DFT results

At the r2SCAN+U level, CrGa₂NiO₆ (C2/c, No. 15) (calculated at 600 K) shows a 100 × F_cubic/F_harmonic at classical thermal displacements of 22, a 4ph percentage of the scattering rate of heat-carrying modes of 6 and a coherences' conductivity κC as a percentage of total lattice thermal conductivity of 7.

According to r2SCAN meta-GGA, Ti5VN6 (C2/m) has a shear modulus of 197 GPa, an E of 481 GPa, a Poisson ratio of 0.22, a density ρ of 5.50 g cm⁻³, a B of 286 GPa and an A^U of 0.08.

At the r2SCAN meta-GGA level, Co₃Ru₃WTi (P4̄m2, No. 115) ((100)-plane biaxial strain: +2%, cell clamped out of plane) shows an average distance from each atom to its closest neighbor of 2.596 Å, a minimum first-shell distance around Ti of 2.650 Å and a distance from Ti to its farthest first-shell neighbor of 2.748 Å.

According to r2SCAN with HSE06 band edges, N incorporated on the S sublattice in Sc₂O₂S (P6₃/mmc, No. 194) (under the most favorable growth conditions for the defect) has a formation energy in the +1 charge state with the Fermi level at the valence band maximum of 3.31 eV, a formation energy in the 0 charge state with the Fermi level at the valence band maximum of 3.06 eV and a formation energy in the -1 charge state with the Fermi level at the valence band maximum of 4.20 eV.

According to GGA-PBEsol, Hf6Hg4C5 (P-3m1) has a formation enthalpy of -0.72 eV/atom.

At the r2SCAN meta-GGA level, Al₅O₃N₃ (Pmm2, No. 25) shows an average self-force constant of Al of 390 N/m, an average self-force constant of O of 299 N/m and an average self-force constant of N of 356 N/m.

At the HSE06 hybrid DFT level, Gd₅O₁₀Te₂I₃ (C2/m, No. 12) shows a computed band gap Eg of 3.55 eV.

According to r2SCAN+U, TaCrGaO₆ (P4₂nm, No. 102) has a mean atomic volume of 10.4 Å^3/atom.

According to r2SCAN meta-GGA, a random alloy of BaSrCuO₃ (Immm, No. 71) has a mixing enthalpy of 15.7 meV atom⁻¹, an interaction parameter Ω of 0.188 eV per shared site, a spin magnetisation per atom of 0.00 Bohr magnetons per atom, a density ρ of 5.91 g cm⁻³ and a volume expansion relative to Vegard's rule of 0.3 %.

According to r2SCAN+rVV10 shifted to the HSE06 gap, RbNaLiBr3 (C2/m) has a direct absorption onset at α = 1 μm⁻¹ of 5.41 eV, a computed blueshift of the absorption onset from the bandgap of 0.05 eV, a direct absorption onset at α = 10 μm⁻¹ of 6.37 eV, a direct absorption coefficient at 589 nm of 0.00 per μm and a theoretical maximum power conversion efficiency of a 0.5 μm thick solar cell from direct absorption of 0.0 %.

At the r2SCAN+U level, Ni₂YSbO₆ (R3, No. 146) shows a mean atomic volume of 11.5 Å^3/atom.

According to r2SCAN meta-GGA, Al₄V₂Ca (I4/mmm, No. 139) has a bulk elastic modulus of 89 GPa.